Simulation summary

A15 V3Ir (space group Pm-3n), +1.5% uniaxial strain along [001] by DFT (r2SCAN) => density 10.56 g cm⁻³, average nearest-neighbor distance 2.448 Å, shortest Ir–X distance (X in the first shell) 2.652 Å, maximum first-shell bond length around iridium 2.687 Å, average Poisson strain -0.323 %
Te$_2$Th (space group No. 189) by r2SCAN+rVV10 => density 8.59 g cm⁻³, decomposition energy (negative if stable) -43 meV per atom, E$_{coh}$ per atom 5.17 eV atom⁻¹, density of states at the Fermi level 0.05 per eV per atom
half-Heusler YNiBi (space group F-43m) by DFT (r2SCAN) => density 8.83 g cm⁻³, decomposition energy (negative if stable) -3 meV per atom, E$_{coh}$ per atom 4.44 eV atom⁻¹
OSbSe (space group No. 139) by DFT (r2SCAN) => density 6.272 g cm⁻³, average nearest-neighbor distance 2.305 Å, a-axis length 3.874 Å, length of lattice vector c 15.30 Å, mean distance between the Se site and its first-shell neighbors 2.341 Å
CuRhTa (space group No. 63) by DFT (r2SCAN) => density 13.17 g cm⁻³, decomposition energy (negative if stable) -25 meV per atom, E$_{coh}$ per atom 6.15 eV atom⁻¹, density of states at the Fermi level 0.28 per eV per atom
amorphous tungsten-platinum-nickel-silicon alloy (53 at.% W, 24 at.% Pt, 5 at.% Ni and 18 at.% Si) by DFT (r2SCAN) (remark: a learned potential made the glass) => density 16.567 g cm⁻³, average coordination number Z 11.953, average nearest-neighbor bond length 2.763 Å, formation energy 0.004 eV atom⁻¹
amorphous tungsten-cobalt-silicon alloy (56 at.% W, 39 at.% Co and 5 at.% Si) by DFT (r2SCAN) (remark: a learned potential made the glass; some cells are partly ordered) => density 15.3 g cm⁻³
antiperovskite Mn$_3$NPd (space group No. 221) by DFT (r2SCAN) => density 7.52 g cm⁻³, decomposition energy (negative if stable) -31 meV per atom, E$_{coh}$ per atom 4.26 eV atom⁻¹, density of states at the Fermi level 0.39 per eV per atom
scheelite-type BaMoO$_4$ by DFT (r2SCAN) => density 4.91 g cm⁻³, decomposition energy (negative if stable) -116 meV per atom, E$_{coh}$ per atom 5.93 eV atom⁻¹ [observed: density = 4.975 g/cm³ (scheelite)]
A15 PdV$_3$ (space group No. 223) by DFT (r2SCAN) => density 7.851 g cm⁻³, average nearest-neighbor distance 2.464 Å, a-axis length 4.787 Å, mean distance between the palladium site and the 12 closest atoms 2.676 Å [observed: a = 4.828 Å (A15)]
amorphous Sn47Ga25Zn23In5 oxide by r2SCAN+rVV10 (remark: a learned potential made the glass) => density 6.16 g cm⁻³
PF3 (space group Pna21) by r2SCAN+rVV10 => density 2.24 g cm⁻³, decomposition energy (negative if stable) 38 meV per atom, E$_{coh}$ per atom 4.04 eV atom⁻¹
CoO$_6$SbY (space group No. 2) by r2SCAN+U+rVV10 => density 6.13 g cm⁻³
Ga$_2$Mg$_3$Se$_6$ (space group No. 146) by DFT (r2SCAN) => density 3.90 g cm⁻³, decomposition energy (negative if stable) 44 meV per atom, E$_{coh}$ per atom 3.45 eV atom⁻¹
Al$_2$GaO$_6$Sc (space group No. 33) by DFT (r2SCAN) => density 4.38 g cm⁻³, decomposition energy (negative if stable) 28 meV per atom, E$_{coh}$ per atom 6.22 eV atom⁻¹
CuGaO$_6$Sc$_2$Zn (space group No. 160) by DFT (r2SCAN) => density 4.92 g cm⁻³, decomposition energy (negative if stable) 31 meV per atom, E$_{coh}$ per atom 5.61 eV atom⁻¹